DFT results

CrV<sub>3</sub>P<sub>4</sub> [Pm, monoclinic]; PBEsol; unit cell volume: 101.0 Å³; number of atoms in the cell: 8
SrCaO<sub>2</sub> [R-3m, rhombohedral]; PBEsol; volume of the conventional unit cell (hexagonal axes): 182.8 Å³; number of formula units Z: 3
Fe4Ni3 [P-1]; r2SCAN; cell volume (14 atoms): 157.6 Å³; volume per atom: 11.26 Å³
Ta4MoWCo10 [Fmmm]; PBEsol; unit cell volume (64 atoms): 791.1 Å³